{"compound": "CaBiO3", "space_group": "P21/c", "system": "electrons", "method": "HSE06 + SOC", "highest power factor normalised by the relaxation time at room temperature with a Seebeck coefficient of magnitude no less than 100 microvolts per K [×10¹⁰ W/(m K² s)]": 3.7, "highest power factor normalised by the relaxation time at 600 K with a Seebeck coefficient of magnitude no less than 100 microvolts per K [×10¹⁰ W/(m K² s)]": 25}
{"compound": "Ag2AlBO4", "space_group": "I-4, no. 82", "system": "electron transport", "method": "HSE06 + SOC", "peak thermoelectric power factor per relaxation time at room temperature [×10¹⁰ W/(m K² s)]": 2.7, "peak thermoelectric power factor per relaxation time at 600 K [×10¹⁰ W/(m K² s)]": 7.4, "peak thermoelectric power factor per relaxation time at 900 K [×10¹⁰ W/(m K² s)]": 13}